Calculated properties

With r2SCAN+rVV10, we obtain for As2 K1 Nb1 O8 in C2/c, #15 a conventional cell volume (Z = 4) of 741.1 Å³.
Calculations on Ge5 Hf1 N8 in Pm, #6 with DFT-PBE yield a volume of the unit cell of 188.8 Å³ and a number of formula units Z of 1.
With DFT-PBEsol, we obtain for Al1 Fe3 Mn4 in Immm, #71 (remark: doubtful) a cell volume V (Z = 2) of 174.5 Å³ and a volume per atom of 10.90 Å³.
Calculations on Fe2 Ge1 W1 in Fm-3m, #225 with DFT-PBE yield a volume of the unit cell (Z = 4) of 203.8 Å³.
Calculations on Ir2 Te2 Zr7 in Imm2, #44 with DFT (r2SCAN) yield a unit cell volume (Z = 2) of 488.8 Å³.
With hybrid DFT (HSE06), we obtain for As2 O1 Sr4 in I4/mmm, #139 a unit cell volume (Z = 2) of 383.9 Å³.
With DFT (r2SCAN), we obtain for Sr2AlSn5 in P4/mmm a volume of the conventional unit cell (Z = 1) of 219.9 Å³ and a volume per atom of 27.49 Å³.
Calculations on B2 Ti3 Zr1 in Cm, #8 with SevenNet-l3i5 (machine-learned potential) yield a unit cell volume (12 atoms) of 168.4 Å³.
Calculations on As1 Hf4 Se3 in P-6m2, #187 with DFT-PBEsol yield a unit cell volume (8 atoms) of 151.2 Å³.
Calculations on cubic perovskite LiNbO3 with revPBE yield a unit-cell volume (Z = 1) of 62.53 Å³.
With DFT-PBEsol, we obtain for Cs1 Cu1 Na2 O2 in I4/mmm, #139 a unit cell volume of 209.9 Å³, a number of atoms in the cell of 12 and a volume per atom of 17.49 Å³.
With DFT (r2SCAN), we obtain for Cs1 O8 P2 Sb1 in P-3, #147 a cell volume V of 188.9 Å³, a number of formula units Z of 1 and a volume per atom of 15.74 Å³.